Computed values

Rb3Tb3ZrS8 [R-3m] by r2SCAN+rVV10 shifted to the HSE06 gap (remark: 4f levels left out) => calculated excess of the optical onset over the energy gap 0.30 eV, energy at which direct absorption first reaches 10 per micrometre 3.51 eV, direct optical absorption coefficient α at λ = 589 nm 0.00 per μm, ideal solar conversion efficiency of a 0.5 micron thick PV cell without phonon-assisted absorption 4.2 %
CaPtP2O7 [No. 74] by r2SCAN => electron m* (∥ a) 2.9 m0, effective electron mass in the c direction 2.9 m0, electron effective mass along b 40 m0